rhombohedral Ca8Pt7CF48 [R-3], (10-11) surface plane / r2SCAN meta-GGA (remark: perhaps lowered by a distortion) / surface energy σ 0.22 J m⁻²
monoclinic CuNiO2 [C2/c] / r2SCAN meta-GGA / average distance from the Cu site to its 2 nearest neighbors 1.832 angstrom
Cd2SnS2Te [I4/mmm] / PET-MAD-S 1.6 (machine-learned potential) / formation energy -0.46 eV/atom
tetragonal LaCrAsO [P4/nmm] / r2SCAN meta-GGA / interband contribution to ε2 at 0.5 eV 11 / interband contribution to ε2 at 0.75 eV 17 / interband contribution to ε2 at 1 eV 3.8 / interband contribution to ε2 at 1.25 eV 2.3 / interband contribution to ε2 at 1.5 eV 1.8 / interband contribution to ε2 at 2 eV 4.9